DFT results

Crystal & Functional & Remark & Film electronic permittivity (out-of-plane) \\
\hline
La$_2$O$_3$(0001) [P$\bar{3}$m1] on a Pd(100) [Fm$\bar{3}$m] substrate & r2SCAN+rVV10 & this method missed its lab check & 4.42 \\
LaOBr(001) [P4/nmm] on a Ta(110) [Im$\bar{3}$m] substrate & r2SCAN+rVV10 & this method missed its lab check & 4.27 \\
P42/nmc ZrO2(001) on Im-3m Nb(100) & r2SCAN+rVV10 & this method missed its lab check & 4.70 \\
BaF$_2$(111) [Fm$\bar{3}$m] on a HfN(100) [Fm$\bar{3}$m] substrate & r2SCAN+rVV10 & this method missed its lab check & 2.31 \\
YAlO$_3$(100) [Pnma] on an Au(110) [Fm$\bar{3}$m] substrate & r2SCAN+rVV10 & this method missed its lab check & 3.89 \\
Ga$_2$O$_3$(0001) [R$\bar{3}$c] on a Ni(111) [Fm$\bar{3}$m] substrate & r2SCAN+rVV10 & this method missed its lab check & 3.95 \\